formula & symmetry & theory & hole mass (in the ab plane) [m_e] & hole mass (along c) [m_e] \\
\hline
SrCe(AsO$_{4}$)$_{2}$ & #82 & DFT-r2SCAN & 9.6 & 13 \\